Calculated properties

hybrid DFT (HSE06) gives strontium cobalt tantalum oxide (Sr₃CoTaO₇) (#41) a computed minimum direct energy gap of 2.95 eV and a computed Eg (with SOC) of 2.44 eV.
DFT (r2SCAN) predicts that MgPt₆In intermetallic (#123) (remark: metallic, and in good metals electrons carry most of the heat) has a K/G of 2.75, a compressional wave velocity of 4.27 km s⁻¹, a transverse wave speed cT of 2.12 km s⁻¹, an average elastic wave velocity vm of 2.37 km s⁻¹, a Debye temperature θD of 283 K and a glass limit of κ_lat of 0.76 W m⁻¹ K⁻¹.
DFT (r2SCAN) gives Sc₂Au₂Sn intermetallic (#127) an unscreened plasma energy of the conduction electrons of 4.14 eV, a lowest unscreened intraband plasma energy over electric-field directions of 2.73 eV, a lowest plasmon energy of 12.54 eV, a solar absorptance of an opaque sample of 38 %, a luminous transmittance of a 10 nm thick film of 18 % and a spectral width of the indefinite-permittivity range of 0.07 eV.
r2SCAN with spin–orbit coupling gives hole-type charge carriers in CuAu-I ordered In₀.₅Ga₀.₅As (#115) (remark: The undoped crystal's own electrons and holes change the coefficient by 10 μV/K or more up to 10¹⁸ per cm³ at 600 K and up to 10¹⁹ at 900 K, and the second set's often at heavier doping and lower temperature too. Those values, of which some even have their sign reversed, hang on the gap, and on giving electrons and holes the same relaxation time. r2SCAN usually makes a gap too narrow. HSE06 gives these bands a gap of 0.59 eV) a S (900 K, doping 1e+18 cm⁻³) of -84 μV/K, a S (900 K, doping 1e+19 cm⁻³) of 315 μV/K, a S (900 K, doping 1e+20 cm⁻³) of 241 μV/K and a S (900 K, doping 1e+21 cm⁻³) of 106 μV/K.
DFT (r2SCAN) predicts that Ca2GaGe2 (P4/mbm) has an average QTAIM atomic volume of Ca of 14.4 Å³, an average QTAIM atomic volume of Ga of 26.8 Å³ and an average QTAIM atomic volume of Ge of 28.4 Å³.
r2SCAN+rVV10 predicts that AuFr₂AsCl₆ (#225) has a computed energy gap of 0.22 eV.
DFT (r2SCAN) predicts that In2GaTe2Se (P-3m1) (+1.5% biaxial strain in the (11-20) plane) has a relative change in the (112̄0) interplanar spacing of -1.405 %.
r2SCAN with spin–orbit coupling predicts that hole-type charge carriers in barium zinc zirconium sulfide (Ba₂ZnZrS₅) (#36) (remark: The undoped crystal's own electrons and holes change the coefficient by 10 μV/K or more up to 10¹⁸ per cm³ at 900 K, and the second set's often at heavier doping and lower temperature too. Those values hang on the gap, and on giving electrons and holes the same relaxation time. r2SCAN usually makes a gap too narrow. HSE06 gives these bands a gap of 1.78 eV) has a maximum PF/τ at room temperature of 6.9 ×10¹⁰ W/(m K² s) and a maximum PF/τ at 900 K of 21 ×10¹⁰ W/(m K² s).
r2SCAN with spin–orbit coupling predicts that C₆H₂₀BGaO (#2) has a hole-band spin splitting of 0.00 meV, a valence-band spin-splitting constant of 0.00 eV Å, a spin-orbit-induced spin splitting in the conduction band of 0.00 meV and a k-linear conduction-band spin-splitting coefficient of 0.00 eV Å.
DFT (r2SCAN) gives TaPt₃ intermetallic (#59) a bulk modulus B0 of 284 GPa.
r2SCAN+rVV10 gives tetragonal ZnGeP₂(110) on tetragonal CuAlS₂(110) (remark: not checked against measurements) a valence band offset Ev(ZnGeP₂) − Ev(CuAlS₂) of 0.27 eV and a conduction band offset Ec(ZnGeP₂) − Ec(CuAlS₂) of -0.58 eV.
r2SCAN+rVV10 predicts that Hg₂GeO₄ (#70) has a largest phonon frequency in the Brillouin zone of 796 cm-1, a frequency of the uppermost LO branch as q → 0 of 796 cm-1, a first moment of the normalized phonon density of states of 310 cm-1, a Debye temperature ΘD based on the mean phonon frequency ⟨ω⟩ of 595 K, a maximum phonon gap width Δω_max of 204 cm-1 and an energy of zero-point lattice vibrations of 57.7 meV per atom.